## Ca2AuSn (space group P4/mmm)
r2SCAN results
hyperbolic window width: 0.29 eV
absorptive part ε$_2$ of the interband dielectric function averaged from 800 to 2500 nm: 20